DFT results

Within DFT-r2SCAN, K2BaPu2O7 (space group I4/mmm) is found to have a volume of the unit cell of 412.3 Å³, a number of atoms in the cell of 24 and a volume per atom of 17.18 Å³.